HSE06 hybrid DFT gives MnGeTe3 (R-3, rhombohedral) a calculated gap of one spin of 1.38 eV.